Compound, Symmetry, Method, Result, experiment
Ba2CaCu2ZnO6, P4/mmm, r2SCAN, E above hull 59 meV atom⁻¹; crystal binding energy relative to isolated atoms 4.70 eV/atom; calculated density 5.40 g/cm3, -
C10H16BrN2S4Sb, P-1, r2SCAN+rVV10, E above hull 136 meV atom⁻¹; crystal binding energy relative to isolated atoms 4.27 eV/atom; calculated density 2.11 g/cm3; heat of formation with spin-orbit effects included -0.134 eV/atom, -
Ca2N2I, C2/c, r2SCAN, E above hull 23 meV atom⁻¹; crystal binding energy relative to isolated atoms 4.10 eV/atom; calculated density 3.87 g/cm3; heat of formation with spin-orbit effects included -1.094 eV/atom, -
K2RuBr2Cl4, Fmmm, r2SCAN+rVV10, E above hull 3 meV atom⁻¹; crystal binding energy relative to isolated atoms 3.26 eV/atom; calculated density 3.34 g/cm3, -
AgTcO4Br, C2/m, r2SCAN, E above hull 38 meV atom⁻¹; crystal binding energy relative to isolated atoms 4.13 eV/atom; calculated density 4.39 g/cm3, -
BaHgSn2Br8, P-1, r2SCAN+rVV10, E above hull 79 meV atom⁻¹; crystal binding energy relative to isolated atoms 2.93 eV/atom; calculated density 4.68 g/cm3; heat of formation with spin-orbit effects included -1.104 eV/atom, -
LuCl3, C2/m, r2SCAN+rVV10, E above hull 0.0 meV atom⁻¹; crystal binding energy relative to isolated atoms 4.75 eV/atom; calculated density 4.14 g/cm3, density 3.98 g/cm³
K4Ta2O7, C2/m, r2SCAN, E above hull 90 meV atom⁻¹; crystal binding energy relative to isolated atoms 5.56 eV/atom; calculated density 4.12 g/cm3; heat of formation with spin-orbit effects included -2.548 eV/atom, -
AgInGeO4, I-4, r2SCAN, E above hull 124 meV atom⁻¹; crystal binding energy relative to isolated atoms 4.30 eV/atom; calculated density 5.20 g/cm3, -
C18H12BrNO3, P1, r2SCAN+rVV10, E above hull 352 meV atom⁻¹; crystal binding energy relative to isolated atoms 5.23 eV/atom; calculated density 1.62 g/cm3, -
AgNb13O33, C2, r2SCAN, E above hull 0.0 meV atom⁻¹; crystal binding energy relative to isolated atoms 6.64 eV/atom; calculated density 4.62 g/cm3, -
Hf3Pd4Bi2Sb2, I-42m, r2SCAN, E above hull 0.0 meV atom⁻¹; crystal binding energy relative to isolated atoms 4.74 eV/atom; calculated density 10.49 g/cm3; heat of formation with spin-orbit effects included -0.614 eV/atom, -